First-principles data

[DFT-r2SCAN] Rh6TiW [P4/mmm]: theoretical band-gap energy (incl. SOC) = 0.00 eV
[DFT-HSE06] HgTl2S [R3m]: theoretical band-gap energy (incl. SOC) = 0.00 eV
[DFT-HSE06] CuF3Hf15O45Sr16 [P1]: theoretical band-gap energy (incl. SOC) = 3.30 eV
[DFT-r2SCAN] Au4MgY5 [P4/mmm]: theoretical band-gap energy (incl. SOC) = 0.00 eV
[DFT-r2SCAN] BiCu5Pd6 [Cmmm]: theoretical band-gap energy (incl. SOC) = 0.00 eV
[DFT-HSE06] AlLaLiMgN3 [C2/m]: theoretical band-gap energy (incl. SOC) = 2.91 eV, formation energy ΔE_cp relative to the most competing phases = 85 meV per atom
[DFT-HSE06] InNbSSe [P3m1]: theoretical band-gap energy (incl. SOC) = 0.00 eV
[DFT-r2SCAN] AuMg8Rh2 [C2/m]: theoretical band-gap energy (incl. SOC) = 0.00 eV